First-principles data

With DFT-r2SCAN, we obtain for orthorhombic Li₃SbS₃ in Pna2₁ a band gap pressure coefficient of -25.4 meV/GPa, a calculated V(dE_g/dV) of 0.70 eV, a calculated logarithmic volume derivative of the minimum direct bandgap of 0.76 eV and an incompressibility K of 27.6 GPa.
With r2SCAN+rVV10, we obtain for PtS2 in R-3m a band gap pressure coefficient of -157 meV/GPa, a calculated V(dE_g/dV) of 5.19 eV, a calculated logarithmic volume derivative of the minimum direct bandgap of 2.75 eV and an incompressibility K of 33.1 GPa.
With DFT-r2SCAN, we obtain for orthorhombic MnPdS₄ in Imma a band gap pressure coefficient of -51.3 meV/GPa, a calculated V(dE_g/dV) of 2.58 eV, a calculated logarithmic volume derivative of the minimum direct bandgap of 4.16 eV, a logarithmic derivative of the magnetic moment with respect to volume of 0.75 and an incompressibility K of 50.3 GPa.
Calculations on Ni3Ti3Te2O16 in Cm with r2SCAN+U yield a band gap pressure coefficient of 0.5 meV/GPa, a calculated V(dE_g/dV) of -0.05 eV, a calculated logarithmic volume derivative of the minimum direct bandgap of -0.01 eV, a logarithmic derivative of the magnetic moment with respect to volume of 0.79 and an incompressibility K of 119 GPa.
With DFT-r2SCAN, we obtain for orthorhombic Sr₂RhO₃ in Immm a band gap pressure coefficient of -28.7 meV/GPa, a calculated V(dE_g/dV) of 3.12 eV, a calculated logarithmic volume derivative of the minimum direct bandgap of 3.07 eV, a logarithmic derivative of the magnetic moment with respect to volume of 0.69 and an incompressibility K of 109 GPa.
Calculations on C7H6Cl2O3S in P-1 with r2SCAN+rVV10 yield a band gap pressure coefficient of -77.7 meV/GPa, a calculated V(dE_g/dV) of 1.05 eV, a calculated logarithmic volume derivative of the minimum direct bandgap of 0.73 eV and an incompressibility K of 13.6 GPa.
Calculations on hexagonal RbCoCl₃ in P6₃/mmc with r2SCAN+U+rVV10 yield a band gap pressure coefficient of -65.9 meV/GPa, a calculated V(dE_g/dV) of 1.57 eV, a calculated logarithmic volume derivative of the minimum direct bandgap of 1.57 eV, a logarithmic derivative of the magnetic moment with respect to volume of 0.05 and an incompressibility K of 23.8 GPa.
With r2SCAN+rVV10, we obtain for triclinic C₁₂H₁₀Cl₂N₂O₄Pd in P1̄ a band gap pressure coefficient of -161 meV/GPa, a calculated V(dE_g/dV) of 1.95 eV, a calculated logarithmic volume derivative of the minimum direct bandgap of 1.33 eV and an incompressibility K of 12.1 GPa.
Calculations on orthorhombic BiPS₄ in Ibca with r2SCAN+rVV10 yield a band gap pressure coefficient of -31.7 meV/GPa, a calculated V(dE_g/dV) of 0.92 eV, a calculated logarithmic volume derivative of the minimum direct bandgap of 1.12 eV and an incompressibility K of 29.0 GPa.
Calculations on Ba6Nb2O11 in P1 with DFT-r2SCAN yield a band gap pressure coefficient of 20.8 meV/GPa, a calculated V(dE_g/dV) of -1.79 eV, a calculated logarithmic volume derivative of the minimum direct bandgap of -2.19 eV and an incompressibility K of 85.9 GPa.
Calculations on orthorhombic SrZnOSe in Pnma with DFT-r2SCAN yield a band gap pressure coefficient of 64.0 meV/GPa, a calculated V(dE_g/dV) of -3.93 eV, a calculated logarithmic volume derivative of the minimum direct bandgap of -3.93 eV and an incompressibility K of 61.3 GPa.
With r2SCAN+rVV10, we obtain for monoclinic CdSbP in C2 a band gap pressure coefficient of -41.0 meV/GPa, a calculated V(dE_g/dV) of 1.67 eV, a calculated logarithmic volume derivative of the minimum direct bandgap of -2.77 eV and an incompressibility K of 40.6 GPa.